First-principles data

## Cu₂Sb₂Y in Cmcm, Sb-121 Moessbauer spectrometry
r2SCAN meta-GGA results
mean IS (vs. InSb): 0.17 mm/s